Calculated properties

formula, space group, theory, result
HgPbY, "P63mc, no. 186", PBEsol, volume of the conventional unit cell (6 atoms) 153.3 Å³
Al6MoO12, "R-3, no. 148", MACE-MPA-0+D3(BJ) (machine-learned potential), volume of the conventional unit cell (hexagonal axes) 521.2 Å³; number of formula units Z 3; volume per atom 9.144 Å³
Ag6Pd2Ru, "Immm, no. 71", r2SCAN, volume of the conventional unit cell (18 atoms) 297.4 Å³
Na6ZnSn2, C2/m, r2SCAN, volume of the conventional unit cell 504.4 Å³; number of formula units Z 2